Computed values

When K₃Cu₃Sb₂ (I-43m, No. 217) is calculated with r²SCAN+rVV10, the ΔH_f is -0.12 eV per atom.

We ran r²SCAN on NiCr₂S₄ (I4₁/amd, No. 141) and found that its ΔH_f is -0.89 eV per atom.